| Formula | Symmetry | Theory | Volume of the conventional unit cell (Z = 1) [Å³] |
|---|---|---|---|
| Li2Ta7Se12 | P-31m, No. 162 | DFT-r2SCAN | 420.6 |